## Cu2 Ge1 Se1 Te2 in Imm2
r2SCAN+rVV10 results
formation energy relative to the convex hull: 30 meV atom⁻¹
cohesive energy (E_coh): 3.48 eV per atom
D(E_F): 0.20 per eV per atom
bare linear specific-heat coefficient γ_b: 2.76 mJ/(mol K²)
density: 6.00 g/cc
SOC-corrected formation energy: -0.140 eV per atom

## Au3 Cd1 Rb4 in Pmm2
r²SCAN results
formation energy relative to the convex hull: 7 meV atom⁻¹
cohesive energy (E_coh): 2.06 eV per atom
D(E_F): 0.30 per eV per atom
bare linear specific-heat coefficient γ_b: 5.60 mJ/(mol K²)
density: 5.67 g/cc
SOC-corrected formation energy: -0.238 eV per atom

## C1 N3 Zr4 in Pm-3m
r²SCAN results
formation energy relative to the convex hull: 5 meV atom⁻¹
cohesive energy (E_coh): 7.33 eV per atom
D(E_F): 0.29 per eV per atom
bare linear specific-heat coefficient γ_b: 5.52 mJ/(mol K²)
density: 7.07 g/cc

## Mg1 Ru2 W1 in Fm-3m
r²SCAN results
formation energy relative to the convex hull: 0.0 meV atom⁻¹
cohesive energy (E_coh): 5.74 eV per atom
D(E_F): 0.10 per eV per atom
bare linear specific-heat coefficient γ_b: 0.96 mJ/(mol K²)
density: 11.74 g/cc
SOC-corrected formation energy: -0.171 eV per atom

## Ca1 Zn5 Zr4 in P4/mmm
r²SCAN results
formation energy relative to the convex hull: 23 meV atom⁻¹
cohesive energy (E_coh): 3.51 eV per atom
D(E_F): 0.26 per eV per atom
bare linear specific-heat coefficient γ_b: 6.1 mJ/(mol K²)
density: 6.30 g/cc

## Ga1 Ir2 Ti3 in P4/mmm
r²SCAN results
formation energy relative to the convex hull: 40 meV atom⁻¹
cohesive energy (E_coh): 5.97 eV per atom
D(E_F): 0.62 per eV per atom
bare linear specific-heat coefficient γ_b: 8.76 mJ/(mol K²)
density: 10.76 g/cc
SOC-corrected formation energy: -0.778 eV per atom

## P1 Sb2 Sc6 in P-62m
r²SCAN results
formation energy relative to the convex hull: 27 meV atom⁻¹
cohesive energy (E_coh): 4.60 eV per atom
D(E_F): 0.71 per eV per atom
bare linear specific-heat coefficient γ_b: 15.03 mJ/(mol K²)
density: 4.66 g/cc
SOC-corrected formation energy: -0.976 eV per atom

## Nb7 Ta2 in C2/m
r²SCAN results
formation energy relative to the convex hull: 3 meV atom⁻¹
cohesive energy (E_coh): 6.77 eV per atom
D(E_F): 1.34 per eV per atom
bare linear specific-heat coefficient γ_b: 28.35 mJ/(mol K²)
density: 10.36 g/cc
SOC-corrected formation energy: -0.002 eV per atom

## Au6 La2 Sr1 in P6/mmm
r²SCAN results
formation energy relative to the convex hull: 12 meV atom⁻¹
cohesive energy (E_coh): 4.20 eV per atom
D(E_F): 0.60 per eV per atom
bare linear specific-heat coefficient γ_b: 12.78 mJ/(mol K²)
density: 11.63 g/cc
SOC-corrected formation energy: -0.849 eV per atom

## Au2 Mg2 Sn1 in P4/mbm
r²SCAN results
formation energy relative to the convex hull: 90 meV atom⁻¹
cohesive energy (E_coh): 3.14 eV per atom
D(E_F): 0.27 per eV per atom
bare linear specific-heat coefficient γ_b: 3.15 mJ/(mol K²)
density: 9.56 g/cc
SOC-corrected formation energy: -0.445 eV per atom

## AgBi3O6 in Cmc21
r²SCAN results
formation energy relative to the convex hull: 94 meV atom⁻¹
cohesive energy (E_coh): 3.60 eV per atom
D(E_F): 0.17 per eV per atom
bare linear specific-heat coefficient γ_b: 3.9 mJ/(mol K²)
density: 9.25 g/cc
SOC-corrected formation energy: -0.777 eV per atom

## PtAu2 in P-3m1
r²SCAN results
formation energy relative to the convex hull: 12 meV atom⁻¹
cohesive energy (E_coh): 4.16 eV per atom
D(E_F): 0.41 per eV per atom
bare linear specific-heat coefficient γ_b: 2.88 mJ/(mol K²)
density: 19.56 g/cc
SOC-corrected formation energy: 0.009 eV per atom